Simulation summary

AuAgPd6In4 (#156) by PBEsol => cell volume V 200.6 Å³, number of formula units Z 1
Sr2RuAuZn6 (#12) by PET-MAD-S 1.6 (machine-learned potential) (remark: doubtful) => unit cell volume (Z = 2) 440.4 Å³
In2Ga2P3Sb (#160) by HSE06 => volume of the conventional unit cell (hexagonal axes) 603.2 Å³, number of formula units Z 3, volume per atom 25.13 Å³
Hf2GaSbP2 (#115) by r2SCAN+rVV10 => unit cell volume (Z = 1) 112.6 Å³, volume per atom 18.77 Å³
Zr2Ag (#139) by vdW-DF2 => cell volume 137.6 Å³, number of formula units Z 2
U2O4Br3Cl (#12) by r2SCAN+U => unit cell volume (40 atoms) 1541 Å³, volume per atom 38.52 Å³
Fe8Co6MnNi (#69) by MEAM (force field) => unit cell volume (64 atoms) 747.2 Å³, volume per atom 11.67 Å³
Na4FeOF4 (#139) by r2SCAN => cell volume V (Z = 2) 227.8 Å³
CaCu5 (#191) by PET-OMat-S (machine-learned potential) => unit cell volume (6 atoms) 90.80 Å³
B2 LuAu (Pm-3m) by CHGNet 0.3.0 (machine-learned potential) => unit-cell volume 44.11 Å³, number of formula units Z 1
Na2MnGe2Se6 (I4/mcm) by rev-vdW-DF2 => unit-cell volume (44 atoms) 1143 Å³
NaNO2 (sodium nitrite) (#44) by r2SCAN => volume of the unit cell (Z = 2) 103.7 Å³
2H-indium monoarsenide by GFN1-xTB (tight binding) => volume of the conventional unit cell 112.4 Å³, number of formula units Z 2, volume per atom 28.10 Å³
Th2MnAl4 (#63) by r2SCAN => cell volume (28 atoms) 625.0 Å³
NiAgIn (P63/mmc) by RPBE => conventional cell volume (Z = 2) 107.5 Å³
Na2MgCl2Br2 (Cmmm) by PBEsol => volume of the conventional unit cell (Z = 2) 358.6 Å³